DFT results

V$_3$MoS$_8$ (Cm), at 300 K
functional: r²SCAN+rVV10
remark: metallic, and in good metals electrons carry most of the heat; the lattice part leaves out scattering by electrons, so may be too high
a-axis κ$_{ph}$ within one 100 nm crystallite: 0.86 W/m·K
lattice thermal conductivity κ$_L$ of an individual 100 nm crystallite along the b axis: 30 W/m·K
phonon thermal conductivity in the c direction inside one 100 nm grain: 24 W/m·K

Bi$_2$AsS$_2$ (C2/m)
functional: r²SCAN+rVV10
shortest As–As distance: 2.42 Å
Bi–S nearest-neighbor distance: 2.55 Å